Simulation summary

compound, method, free energy of grain boundary segregation [eV], grain boundary segregation energy for the lowest-energy site [eV], solute-induced volume change ΔV per solute atom [Å³]
Mo dissolved in Co (hcp) at 450 K, r²SCAN, -0.150, -0.222, 4.453
Pb impurity in Cu at T = 550 K, r²SCAN, -0.889, -1.33, 14.3
Sr impurity in Ti at T = 850 K, r²SCAN, -0.504, -0.625, 15.135
Ga impurity in W at T = 800 K, r²SCAN, -1.007, -1.350, -1.293
Sb impurity in Ag at T = 450 K, r²SCAN, -0.241, -0.431, 8.05
Ca in Ta at 900 K, r²SCAN, -1.148, -1.611, 8.621